Computed values

| compound | symmetry | method | remark | result |
|---|---|---|---|---|
| orthorhombic La2FeO4 | No. 69 | DFT (r2SCAN) | another spin order may be lower | total spin moment 3.61 μB per formula unit |
| orthorhombic Sc3TaN4 | No. 65 | DFT-PBEsol | - | net magnetic moment per f.u. 0.00 μ_B |
| triclinic CeY2ScO6 | No. 2 | r2SCAN+U | the magnetic order is undecided | total spin moment per formula unit 1.0 μB |
| rhombohedral Zn2Pt3O8 | No. 160 | DFT (r2SCAN) | - | magnetic moment per formula unit 0.00 μB |
| monoclinic Sr2YSbO6 | No. 14 | DFT (r2SCAN) | - | net magnetic moment 0.00 μB/formula unit |
| Ba3Lu4O9 | R32 | hybrid DFT (HSE06) | - | magnetic moment per formula unit 0.00 μB |
| hexagonal TaRu3Co2 | No. 187 | DFT-PBEsol | another spin order may be lower | total spin moment 2.11 μB/formula unit |
| B2O3 | Fmm2 | hybrid DFT (HSE06) | - | net moment 0.00 μB/formula unit |
| cubic EuGd2O4 | No. 227 | DFT (r2SCAN) | - | net magnetic moment 0.00 μB per formula unit |
| Ni-lizardite (1:1 nickel phyllosilicate) | - | r2SCAN+rVV10 | the magnetic order is undecided | magnetic moment 6.00 μB/formula unit |
| Mg26CdSe27 | Fm-3m | r2SCANh | - | net moment 0.00 μB/formula unit |
| Ba2VO3 | C2/m | DFT (LDA) | - | net magnetic moment 0.00 μB/formula unit |
| antifluorite dipotassium monosulfide | - | r2SCAN+rVV10 | - | magnetic moment 0.00 μB/formula unit |
| monoclinic Co2AgAl2 | No. 8 | HISS | another spin order may be lower | total magnetic moment per formula unit 3.76 μB |
| A-type yttrium sesquioxide | - | DFT (r2SCAN) | - | net magnetic moment 0.00 μB per formula unit |
| tetragonal Nb2Ni9Pd | No. 123 | DFT (r2SCAN) | - | total magnetic moment per formula unit 0.00 μB |
| tetragonal NaCaMgCo2Ge2 | No. 129 | DFT-PBEsol | - | net magnetic moment 0.00 μB/formula unit |
| B3 beryllium telluride | - | hybrid DFT (HSE06) | - | magnetic moment 0.00 μB/formula unit |
| tetragonal Sc8Co6GaGe | No. 139 | rMS-RPBEl | another spin order may be lower | magnetic moment 2.74 μB per formula unit |
| V4C3 | Cmmm | DFT-PBEsol | - | total spin moment 0.00 μB/formula unit |
| triclinic Pb(AsF6)F | No. 2 | DFT (r2SCAN) | - | net magnetic moment 0.00 μB per formula unit |
| γ-TiCu | P4/nmm | DFT-PBEsol | - | net magnetic moment 0.00 μB per formula unit |
| orthorhombic Ac3SiTe2 | No. 70 | r2SCAN+rVV10 | - | total spin moment 0.00 μB/formula unit |
| MgTe2 | P-421m | rev-vdW-DF2 | - | magnetic moment 0.00 μB/formula unit |